DFT results

At the r2SCAN+D3(BJ) level, Br4I2NbO2Ta (Cm) shows a volume of the unit cell of 560.5 Å³, a number of formula units Z of 2 and a volume per atom of 28.03 Å³.

At the SevenNet-l3i5 (machine-learned potential) level, D022 Al3Nb shows a volume of the conventional unit cell (8 atoms) of 128.3 Å³.

At the r2SCAN level, F6HfSr (Fm-3m) shows a unit cell volume of 689.9 Å³ and a number of atoms in the cell of 32.

According to PBE+D3(BJ), PtS4Sn (P2/m) has a unit cell volume (Z = 1) of 120.4 Å³ and a volume per atom of 20.06 Å³.

According to optB86b-vdW, ZrGe (Pnma) has a unit cell volume of 151.0 Å³, a number of atoms in the cell of 8 and a volume per atom of 18.88 Å³.

According to LDA, ReTaTe4 (Pmma) has a cell volume V (12 atoms) of 291.7 Å³.

At the GFN1-xTB (tight binding) level, AsIn3P2 (P3m1) shows a cell volume (Z = 1) of 162.2 Å³.

At the r2SCAN level, Na2Ta3N4 (P63/mmc) shows a volume of the unit cell (Z = 2) of 231.8 Å³ and a volume per atom of 12.88 Å³.

According to r2SCAN+rVV10, Pb3Sn2GeTe6 (C2/m) has a volume of the conventional unit cell (24 atoms) of 768.2 Å³.

At the PBE level, HfNb2Te2Zr (P4mm) shows a cell volume V of 146.2 Å³, a number of formula units Z of 1 and a volume per atom of 24.36 Å³.

According to SevenNet-l3i5 (machine-learned potential), CuZn5 (R32) (remark: doubtful: it relaxed to a cell whose proportions differ from the given one's by over 8%) has a unit cell volume (hexagonal axes, Z = 3) of 256.6 Å³.

According to r2SCAN, ordered CdS0.8Te0.2 (P3m1) (remark: doubtful: two programs disagree under PBEsol) has a unit cell volume of 543.8 Å³ and a number of atoms in the cell of 20.

According to AM05, Ni3PtSi4 (Pm) has a unit cell volume of 100.2 Å³ and a number of atoms in the cell of 8.

According to r2SCAN, MgSn2S3 (Immm) has a cell volume V (Z = 2) of 270.4 Å³.

According to SOGGA11, LiNi2P2 (Fmmm) has a volume of the unit cell (Z = 4) of 265.6 Å³.

At the r2SCAN+U level, Fe2NiO8P2 (P2_1) shows a unit cell volume (26 atoms) of 294.1 Å³.

According to r2SCAN+U+rVV10, F4Mn (C2/c) has a conventional cell volume of 914.4 Å³ and a number of atoms in the cell of 80.

According to PET-MAD-S 1.6 (machine-learned potential), CdTe has a unit-cell volume of 281.6 Å³ and a number of atoms in the cell of 8.

According to r2SCAN, K4Au4Se7S (Imm2) has a unit cell volume (32 atoms) of 881.0 Å³.

According to HSE06, Ba3CrO6 (C2/m) has a unit-cell volume (Z = 2) of 315.4 Å³.

At the r2SCAN level, CoNi3Si8 (Pmmm) shows a cell volume (12 atoms) of 152.8 Å³.

According to HSE12, Lu2AsTe (P63/mmc) has a cell volume of 201.9 Å³ and a number of formula units Z of 2.

At the LDA level, Ag3Sn (Pm-3m) shows a unit-cell volume of 70.26 Å³, a number of atoms in the cell of 4 and a volume per atom of 17.56 Å³.

At the HSE06+D3 level, CsMg2SbTe (P-3m1) shows a unit cell volume (10 atoms) of 340.0 Å³ and a volume per atom of 34.00 Å³.

At the r2SCAN level, ordered In0.5Ga0.5P (P3m1) shows a conventional cell volume (4 atoms) of 91.75 Å³ and a volume per atom of 22.94 Å³.

According to PET-MAD-S 1.6 (machine-learned potential), GaPt5Zn4 (P4/mmm) has a unit cell volume of 143.1 Å³, a number of formula units Z of 1 and a volume per atom of 14.31 Å³.

At the PBE level, As2In3Sb (P3m1) shows a unit cell volume (6 atoms) of 189.5 Å³.

According to PBE, Nb3B3C (Cmcm) has a volume of the unit cell (28 atoms) of 294.8 Å³ and a volume per atom of 10.53 Å³.

At the PBEsol level, AuSiSr (P6_3/mmc) shows a volume of the unit cell of 143.9 Å³ and a number of formula units Z of 2.

According to r2SCAN, AsNiPa (P-6m2) has a unit cell volume (3 atoms) of 54.03 Å³ and a volume per atom of 18.01 Å³.

According to HSE06, Fe7InN2 (Fm-3m) (remark: doubtful) has a conventional cell volume of 471.2 Å³ and a number of atoms in the cell of 40.

According to LDA, ordered Rb0.5Li0.5Br (Immm) has a volume of the unit cell (16 atoms) of 456.9 Å³ and a volume per atom of 28.56 Å³.